Simulation summary

Calculations on the junction between Ge0.5Si0.5 and Si on Si0.25Ge0.75(001) with HSE06+SOC yield an electron barrier from the first layer into the second of -0.438 eV, a hole barrier from the first layer into the second of 0.240 eV, a calculated first layer's gap of 0.826 eV and a calculated second layer's gap of 0.627 eV. As measured, the interface of Si with Si0.5Ge0.5 has a conduction band offset of 60 meV (in size, film, 298 K, superlattice layers thicker than critical thickness, approximate, I-V transport) and a valence band offset of 360 meV (Si0.5Ge0.5's edge is the higher, film, strained, on unstrained Si (y = 0), error 60 meV, in situ x-ray photoemission).

Calculations on the junction between In0.0625Al0.875Ga0.0625N and Ga0.5625Al0.4375N on AlN(0001) with HSE06+SOC yield an electron barrier from the first layer into the second of -0.342 eV, a calculated first layer's gap of 4.840 eV and a calculated second layer's gap of 4.265 eV.

Calculations on the junction between AlSb0.375As0.625 and GaSb0.5As0.5 on In0.8125Ga0.1875P(001) with HSE06+SOC yield an electron barrier from the first layer into the second of -0.172 eV, a hole barrier from the first layer into the second of -0.545 eV, a calculated first layer's gap of 1.517 eV and a calculated second layer's gap of 0.800 eV.

Calculations on the junction between GaAs and In0.3125Al0.6875As0.1875P0.8125 on GaAs(001) with HSE06+SOC yield an electron barrier from the first layer into the second of 0.068 eV, a hole barrier from the first layer into the second of 0.691 eV, a calculated first layer's gap of 1.304 eV and a calculated second layer's gap of 2.064 eV.

Calculations on In0.6875Al0.3125As/InAs0.9375P0.0625 on InAs(001) with HSE06+SOC yield an electron barrier from the first layer into the second of -0.365 eV, a hole barrier from the first layer into the second of -0.043 eV, a calculated first layer's gap of 0.749 eV and a calculated second layer's gap of 0.340 eV.

With HSE06+SOC, we obtain for Hg0.375Zn0.625S0.3125Se0.6875/InP on InP(110) (remark: this method failed a lab check: barrier for electrons) an electron barrier from the first layer into the second of 0.411 eV.

With HSE06+SOC, we obtain for the junction between In0.5Ga0.5As0.125Sb0.875 and InAs0.1875P0.5Sb0.3125 on GaSb(001) an electron barrier from the first layer into the second of -0.300 eV, a hole barrier from the first layer into the second of 0.564 eV, a calculated first layer's gap of 0.248 eV and a calculated second layer's gap of 0.512 eV.

With a dielectric-dependent hybrid+SOC, we obtain for the junction between KNb0.75Ta0.25O3 and LaGaO3 on SrTiO3(001) (remark: this method failed a lab check: barrier for electrons) an electron barrier from the first layer into the second of 2.611 eV.

Calculations on the junction between Cd0.5Hg0.5Te and CdTe on CdTe(001) with HSE06+SOC yield an electron barrier from the first layer into the second of 0.591 eV, a hole barrier from the first layer into the second of 0.250 eV, a calculated first layer's gap of 0.425 eV and a calculated second layer's gap of 1.27 eV.

With HSE06+SOC, we obtain for ZnSe/In0.6875Ga0.3125P on Ge0.875Sn0.125(110) (remark: this method failed a lab check: barrier for electrons) an electron barrier from the first layer into the second of -0.0837 eV.

Calculations on the junction between Sr0.5Pb0.5Hf0.5Ti0.5O3 and SrTiO3 on SrTiO3(001) with a dielectric-dependent hybrid+SOC (remark: this method failed a lab check: barrier for electrons) yield an electron barrier from the first layer into the second of -0.709 eV.

Calculations on the junction between MgSe0.125S0.875 and Zn0.5625Hg0.4375S on GaAs(001) with HSE06+SOC yield an electron barrier from the first layer into the second of -1.520 eV, a hole barrier from the first layer into the second of -1.000 eV, a calculated first layer's gap of 4.234 eV and a calculated second layer's gap of 1.714 eV.